Within r2SCAN meta-GGA, Y3WO6(BO3) (space group P6_3) is found to have an elastic constant (C11) of 213 GPa, an elastic constant (C12) of 77.6 GPa, an elastic constant (C13) of 77.9 GPa, an elastic constant (C33) of 244 GPa and an elastic constant (C44) of 57.8 GPa.
Within r²SCAN+U+rVV10, CdI2-type NiO2 is found to have an elastic constant (C11) of 401 GPa, an elastic constant (C12) of 93.1 GPa, an elastic constant (C13) of 23.9 GPa, an elastic constant (C33) of 47.1 GPa, an elastic constant (C44) of 13.8 GPa and an elastic constant (C14) of -8.6 GPa.
Within r²SCAN+rVV10, LiH4IO6·H2O (space group P-1) is found to have an elastic constant (C24) of 6.9 GPa, an elastic constant (C25) of -5.9 GPa, an elastic constant (C26) of 3.0 GPa, an elastic constant (C34) of 7.6 GPa, an elastic constant (C35) of -8.0 GPa and an elastic constant (C36) of 5.9 GPa.
Ca3Ir2Zn9 (space group Immm) was studied in r2SCAN meta-GGA, where its elastic constant (C44) equals 21.2 GPa, its elastic constant (C55) equals 47.4 GPa and its elastic constant (C66) equals 46.9 GPa.
Sr2LaAl2Sb4 (space group C2/m) was studied in r²SCAN+rVV10, where its elastic constant (C11) equals 74.4 GPa, its elastic constant (C12) equals 20.5 GPa, its elastic constant (C13) equals 19.7 GPa, its elastic constant (C22) equals 65.1 GPa, its elastic constant (C23) equals 36.4 GPa and its elastic constant (C33) equals 65.0 GPa.
ScRuAl2 (space group P2_1/m) was studied in r2SCAN meta-GGA, where its elastic constant (C44) equals 54.2 GPa, its elastic constant (C55) equals 45.9 GPa, its elastic constant (C66) equals 79.9 GPa, its elastic constant (C15) equals 1.0 GPa, its elastic constant (C25) equals 11.3 GPa and its elastic constant (C35) equals -8.8 GPa.
MnRhPd6 (space group C2/m) was studied in r2SCAN meta-GGA, where its elastic constant (C11) equals 265 GPa, its elastic constant (C12) equals 153 GPa, its elastic constant (C13) equals 117 GPa, its elastic constant (C22) equals 229 GPa, its elastic constant (C23) equals 149 GPa and its elastic constant (C33) equals 267 GPa.
ScAlCO (space group R-3m) was studied in r2SCAN meta-GGA, where its elastic constant (C11) equals 373 GPa, its elastic constant (C12) equals 82.5 GPa, its elastic constant (C13) equals 106 GPa, its elastic constant (C33) equals 330 GPa, its elastic constant (C44) equals 123 GPa and its elastic constant (C14) equals -2.2 GPa.
Y3CuGa2Al3 (space group P-62m) was studied in r2SCAN meta-GGA, where its elastic constant (C11) equals 142 GPa, its elastic constant (C12) equals 51.1 GPa, its elastic constant (C13) equals 59.0 GPa, its elastic constant (C33) equals 152 GPa and its elastic constant (C44) equals 89.3 GPa.
Hf2ON2 (space group P1) was studied in r2SCAN meta-GGA, where its elastic constant (C44) equals 108 GPa, its elastic constant (C55) equals 105 GPa, its elastic constant (C66) equals 105 GPa, its elastic constant (C14) equals 1.5 GPa, its elastic constant (C15) equals 1.6 GPa and its elastic constant (C16) equals 0.4 GPa.
Within r2SCAN meta-GGA, CaAg2AlF8 (space group P2/m) is found to have an elastic constant (C46) of 2.5 GPa.
CsCa(NO2)3 (space group R3) was studied in r2SCAN meta-GGA, where its elastic constant (C15) equals 0.4 GPa.
Within r2SCAN meta-GGA, Ca3Sc2(SeO3)6 (space group R-3c) is found to have an elastic constant (C11) of 105 GPa, an elastic constant (C12) of 38.2 GPa, an elastic constant (C13) of 38.4 GPa, an elastic constant (C33) of 53.2 GPa, an elastic constant (C44) of 31.7 GPa and an elastic constant (C14) of 7.2 GPa.
Within r2SCAN meta-GGA, Sc2NiIn2Sn4 (space group Cmmm) is found to have an elastic constant (C11) of 132 GPa, an elastic constant (C12) of 34.8 GPa, an elastic constant (C13) of 72.4 GPa, an elastic constant (C22) of 118 GPa, an elastic constant (C23) of 39.4 GPa and an elastic constant (C33) of 122 GPa.
Sr2CaInN (space group P4/mmm) was studied in r²SCAN+rVV10, where its elastic constant (C11) equals 82.1 GPa, its elastic constant (C12) equals 22.2 GPa, its elastic constant (C13) equals 26.9 GPa, its elastic constant (C33) equals 96.6 GPa, its elastic constant (C44) equals 38.4 GPa and its elastic constant (C66) equals 24.2 GPa.
Within r2SCAN meta-GGA, NaIO2F2 (space group Cmcm) is found to have an elastic constant (C44) of 15.3 GPa, an elastic constant (C55) of 14.8 GPa and an elastic constant (C66) of 3.5 GPa.
Al4SnO7 (space group Pmn21) was studied in r2SCAN meta-GGA, where its elastic constant (C44) equals 22.9 GPa, its elastic constant (C55) equals 30.1 GPa and its elastic constant (C66) equals 46.5 GPa.
Pd3Ge4 (space group R-3m) was studied in r2SCAN meta-GGA, where its elastic constant (C11) equals 148 GPa, its elastic constant (C12) equals 113 GPa, its elastic constant (C13) equals 89.8 GPa, its elastic constant (C33) equals 217 GPa, its elastic constant (C44) equals 38.1 GPa and its elastic constant (C14) equals 2.7 GPa.
Within r2SCAN meta-GGA, Ru3Al2Ge (space group Cmmm) is found to have an elastic constant (C44) of 126 GPa, an elastic constant (C55) of 119 GPa and an elastic constant (C66) of 117 GPa.
LaMn3Sc4O12 (space group Im-3) was studied in r²SCAN+U, where its elastic constant (C11) equals 316 GPa, its elastic constant (C12) equals 125 GPa and its elastic constant (C44) equals 96.2 GPa.
Within r2SCAN meta-GGA, Ac(HF)(BF4)2F (space group P2_1/m) is found to have an elastic constant (C46) of 8.2 GPa.
Zr2NbGe6 (space group C222) was studied in r2SCAN meta-GGA, where its elastic constant (C11) equals 260 GPa, its elastic constant (C12) equals 53.3 GPa, its elastic constant (C13) equals 55.2 GPa, its elastic constant (C22) equals 255 GPa, its elastic constant (C23) equals 57.8 GPa and its elastic constant (C33) equals 341 GPa.
Within r²SCAN+rVV10, Ba2LaInSe4 (space group P2/m) is found to have an elastic constant (C44) of 30.7 GPa, an elastic constant (C55) of 29.7 GPa, an elastic constant (C66) of 22.0 GPa, an elastic constant (C15) of -15.0 GPa, an elastic constant (C25) of 11.4 GPa and an elastic constant (C35) of -1.0 GPa.
Sr3Pd2Ag4 (space group C2/m) was studied in r2SCAN meta-GGA, where its elastic constant (C11) equals 69.0 GPa, its elastic constant (C12) equals 47.6 GPa, its elastic constant (C13) equals 30.4 GPa, its elastic constant (C22) equals 92.2 GPa, its elastic constant (C23) equals 45.7 GPa and its elastic constant (C33) equals 73.2 GPa.